Simulation summary

Q: What does r2SCAN give for ScZrPt$_6$ (space group R$\bar{3}$m)?
A: The magnetic moment is 0.00 Bohr magnetons per atom.

Q: What does r2SCAN+rVV10 give for GaHfN2 (space group P3m1)?
A: The magnetic moment is 0.00 Bohr magnetons per atom.

Q: What does r2SCAN+U give for Na$_3$CoF$_6$ (space group P2$_1$/c)?
A: The magnetic moment is 0.00 Bohr magnetons per atom.

Q: What does r2SCAN+rVV10 give for C$_{16}$H$_{12}$CuN$_4$O$_4$ (space group C2/c)?
A: The magnetic moment is 0.03 Bohr magnetons per atom.

Task: estimate the r2SCAN result for Ni15PdGe4 (space group P4/mmm).
Answer: magnetic moment 0.21 Bohr magnetons per atom

Task: estimate the r2SCAN result for Pd15PtCu4 (space group P4/mmm).
Answer: magnetic moment 0.14 Bohr magnetons per atom

Task: estimate the r2SCAN+U result for Ag$_3$CoF$_6$ (space group P2$_1$/c).
Answer: magnetic moment 0.00 Bohr magnetons per atom

Task: estimate the r2SCAN+rVV10 result for BaNiZn (space group P4/nmm).
Answer: magnetic moment 0.00 Bohr magnetons per atom